DFT results

According to r2SCAN, Ag7Al3 (space group Pmmn) has a volume of the conventional unit cell of 330.4 Å³ and a number of atoms in the cell of 20.